* RuPtP (F-43m): r²SCAN volume of the unit cell (Z = 4) 172.9 Å³
* cubic CoGe (Pm-3m): MACE-MPA-0 (machine-learned potential) volume of the unit cell 23.87 Å³, number of atoms in the cell 2
* orthorhombic Ta2ZrGe6 (C222): PBEsol volume of the unit cell (18 atoms) 293.8 Å³
* PdIn (Pm-3m): PBEsol volume of the unit cell 34.30 Å³, number of atoms in the cell 2
* Ti2MoCu (Fm-3m): LAK volume of the unit cell (Z = 4) 249.9 Å³
* cubic MoO3 (Pm-3m): BLYP+U volume of the unit cell 57.11 Å³, number of atoms in the cell 4
* tetragonal Gd2PdAuSe5 (P-4m2): r2SCAN+rVV10 volume of the unit cell (Z = 8) 1746 Å³, volume per atom 24.25 Å³
* cubic FePt (Pm-3m): PBE (remark: not the ground state) volume of the unit cell 28.53 Å³, number of formula units Z 1, volume per atom 14.27 Å³